DFT results

When a neutral vacancy on the selenium sublattice (site 2 of 7) in ordered SnMoS0.5Se3.5 [P3m1] (36 atoms/cell) is calculated with vdW-DF-C09, the DOS near EF (about ±0.4 eV) is 0.507 states/eV per atom.
When α-Mg is calculated with r²SCAN (remark: doubtful), the DOS near EF (about ±0.4 eV) is 0.325 states/eV per atom.
When MoSTe [F-43m] is calculated with GGA-PBEsol, the DOS near EF (about ±0.4 eV) is 0.649 states/eV per atom.
When Mg4Ag4Bi3Sb [P-43m] is calculated with GGA-PBEsol, the DOS near EF (about ±0.4 eV) is 0.220 states/eV per atom, the highest zone-center phonon frequency of the computed cell is 184.3 1/cm and the mixing enthalpy with respect to F-43m MgAgSb and F-43m MgAgBi is 1.994 meV per atom.
We ran DFT-LDA on TiMoN2 [P-6m2] and found that its DOS near EF (about ±0.4 eV) is 0.478 states/eV per atom.
We ran vdW-DF-cx on pyrite-type OsSe2 (remark: doubtful) and found that its DOS near EF (about ±0.4 eV) is 0.106 states/eV per atom.
We ran LDA (VWN) on TiCoSi [Pnma] (lattice fixed to that of ScCoSi) and found that its DOS near EF (about ±0.4 eV) is 0.883 states/eV per atom.
We ran GGA-PBE on LiCd3 [Pm-3m] (remark: doubtful) and found that its DOS near EF (about ±0.4 eV) is 0.349 states/eV per atom.
When A15 Nb3Ga is calculated with GGA-PBE, the DOS near EF (about ±0.4 eV) is 1.267 states/eV per atom.
When palladium incorporated on the copper sublattice in theta-Al2Cu (1 out of 8) is calculated with GGA-PBEsol, the DOS near EF (about ±0.4 eV) is 0.359 states/eV per atom.
When a neutral Pd-on-Au antisite in PdAu [R-3m] (32-atom cell) is calculated with rVV10 (remark: doubtful), the DOS near EF (about ±0.4 eV) is 0.727 states/eV per atom.
We ran DFT-LDA on AgRh [P4/mmm] and found that its DOS near EF (about ±0.4 eV) is 1.357 states/eV per atom, its spin polarisation near the Fermi level is -7.61 % and its maximum local spin moment is 0.238 μB.